## YAgF4 (space group I4_1md, #109)
HSE06 results
calculated least direct gap: 4.26 eV
calculated band gap with spin-orbit coupling: 4.21 eV

## LiTlTcCl6 (space group P-31c, #163)
r²SCAN+rVV10 results
calculated least direct gap: 1.84 eV
calculated band gap with spin-orbit coupling: 1.80 eV

## Rb3NaCe2S6 (space group C2/m, #12)
r²SCAN+rVV10 results
calculated least direct gap: 1.57 eV

## EuLuCuTe3 (space group Cmcm, #63)
r²SCAN+rVV10 results
calculated least direct gap: 0.23 eV
calculated band gap with spin-orbit coupling: 0.05 eV

## C12H12N4O3 (space group P-1, #2)
r²SCAN+rVV10 results
calculated least direct gap: 2.12 eV

## Sr2RhHfO6 (space group P21/c)
HSE06 results
calculated least direct gap: 1.49 eV

## GeSeF2 (space group Pna2_1, #33)
HSE06 results
calculated least direct gap: 4.24 eV
calculated band gap with spin-orbit coupling: 4.14 eV
density: 3.16 g/cm³
energy above competing phases: -4 meV/atom

## TiNb3O6 (space group R-3, #148)
GW (G₀W₀@r²SCAN) results
calculated least direct gap: 1.39 eV
quasiparticle weight at valence top: 0.72
quasiparticle weight at conduction bottom: 0.70
calculated band gap with spin-orbit coupling: 1.25 eV
calculated least direct gap with spin-orbit coupling: 1.39 eV